Computed values

BaMoCoP2 (I-4m2)
functional: r2SCAN
resistivity times mean free path along worst axis: 70.7 ×10⁻¹⁶ Ω m²

Sc3PtAl3Si2 (P-62m)
functional: r2SCAN
resistivity times mean free path along worst axis: 25.1 ×10⁻¹⁶ Ω m²

germanium ditelluride (Ibam)
functional: r2SCAN+rVV10
resistivity times mean free path along worst axis: 186 ×10⁻¹⁶ Ω m²

Ba2La2Bi2P (I4/mmm)
functional: r2SCAN+rVV10
resistivity times mean free path along worst axis: 79.1 ×10⁻¹⁶ Ω m²